First-principles data

crystal, symmetry, case, method, coefficient of the T-linear term in the electronic heat capacity [mJ/(mol K²)]
Co2SSe2, "R-3m, No. 166", on the lattice of Mn2SSe2, PBEsol+DMFT, 7.610
Cr3GaN, "Cmcm, No. 63", -, PBEsol+DMFT, 24.330
TiIrO3, "R-3m, No. 166", -, PBEsol+DMFT, 45.405
HfTaTi2O8, C2/m, -, PBEsol+DMFT, 36.19
Pd5Ge, "R32, No. 155", on the lattice of Pd5Sn, PBEsol+DMFT, 7.386
MgTi2O4, "Cmcm, No. 63", -1.5% biaxial strain in the (001) plane, PBEsol+DMFT, 8.610
WCrNi6, Pmm2, -1% uniaxial strain along [010], PBEsol+DMFT, 30.976
VHfTaSe6, R3, -, PBEsol+DMFT, 66.051
Hf2V3Cu, "R-3m, No. 166", -, PBEsol+DMFT, 20.646
Zr6MnBi2, "P-62m, No. 189", -, PBEsol+DMFT, 34.281
MoOs3, "Pmmn, No. 59", -0.75% biaxial strain in the (100) plane, PBEsol+DMFT, 7.488
RuPt6Ag3, "P3m1, No. 156", -, PBEsol+DMFT, 26.29
Ta3Co7FeAl, "P3m1, No. 156", -, PBEsol+DMFT, 77.65
HfFeNiSi2, "I-4m2, No. 119", -, PBEsol+DMFT, 10.960
HfZrTiPtAu2Al3, "Pm, No. 6", -, PBEsol+DMFT, 8.874
Ni2SSe, "I-4m2, No. 119", -, PBEsol+DMFT, 13.840
Rh4Ni3Sn, "I4/mmm, No. 139", -, PBEsol+DMFT, 43.632
YTiGe, "I4/mmm, No. 139", -, PBEsol+DMFT, 16.107
Sc2TiO, "P63/mmc, No. 194", +2% biaxial strain in the (0001) plane, PBEsol+DMFT, 9.372
NbPt2Se4Te2, C2/m, on the lattice of VPt2Se4Te2, PBEsol+DMFT, 30.861
Co2Sb3, "R-3c, No. 167", -, PBEsol+DMFT, 14.265
FeRu6Zn, "P4/mmm, No. 123", -, PBEsol+DMFT, 29.160
TaTiVSnS8, "P2/m, No. 10", -, PBEsol+DMFT, 60.61
Y2Ni2Te, "P-6m2, No. 187", -, PBEsol+DMFT, 14.570
NbFeP (010), "Pnma, No. 62", 3.6 Å film, PBEsol+DMFT, 15.174
Hf5Mn4Cu, "P4/mmm, No. 123", -1.2% uniaxial strain along [110], PBEsol+DMFT, 44.19
CoInNi4, "Pm, No. 6", -, PBEsol+DMFT, 92.82
W2IrRh, -, "slab cut parallel to the (110) plane, about 8 Å thick", PBEsol+DMFT, 9.312
Ti2Co8CuNi, "P-4m2, No. 115", -, PBEsol+DMFT, 132.7
V2GaC, P63/mmc, -, PBEsol+DMFT, 6.524
CoNi2Al2, -, "slab cut parallel to the (001) plane, about 7 Å thick (on the ordered crystal's own axes), with Ag for the outermost Ni", PBEsol+DMFT, 11.230
RhAl5, "P-3m1, No. 164", -, PBEsol+DMFT, 6.972